1. Ti<sub>2</sub>Ru<sub>3</sub>AgAl<sub>2</sub> intermetallic (P4/mmm, tetragonal): LDA electronic DOS in a window of about ±0.2 eV centered on the Fermi energy 0.256 states/eV per atom
2. MnNbSe<sub>3</sub> (manganese niobium selenide) (P2<sub>1</sub>/m, monoclinic): r2SCAN+rVV10 (remark: doubtful: this method may have relaxed the cell to another structure than the given one) electronic DOS in a window of about ±0.2 eV centered on the Fermi energy 0.539 states/eV per atom, maximum local spin moment 4.097 μB
3. TiZn<sub>2</sub>Sb (titanium zinc antimonide) (I-4m2, tetragonal), cell parameters taken from ZrZn<sub>2</sub>Sb: M06-SX electronic DOS in a window of about ±0.2 eV centered on the Fermi energy 0.321 states/eV per atom, ⟨v<sub>F</sub>⟩ 6.540 10⁵ m/s
4. Nb5Ru (P4/mmm): r2SCAN+rVV10 electronic DOS in a window of about ±0.2 eV centered on the Fermi energy 0.729 states/eV per atom
5. SrMnZnSb (strontium manganese zinc antimonide) (P4/nmm, tetragonal): HISS (remark: not the ground state; doubtful: it relaxed to a cell whose proportions differ from the given one's by over 8%) electronic DOS in a window of about ±0.2 eV centered on the Fermi energy 0.351 states/eV per atom, spin polarization near the Fermi level -43.19 %, maximum local spin moment 4.558 μB
6. CSi<sub>7</sub> (R3m, rhombohedral): HSE06 electronic DOS in a window of about ±0.2 eV centered on the Fermi energy 0.017 states/eV per atom
7. YRhPdIn (F-43m): PBEsol electronic DOS in a window of about ±0.2 eV centered on the Fermi energy 0.675 states/eV per atom, ⟨v<sub>F</sub>⟩ 4.797 10⁵ m/s
8. Sn<sub>2</sub>SiGe<sub>2</sub> (R3m, rhombohedral), at 4 gigapascals: LDA electronic DOS in a window of about ±0.2 eV centered on the Fermi energy 0.108 states/eV per atom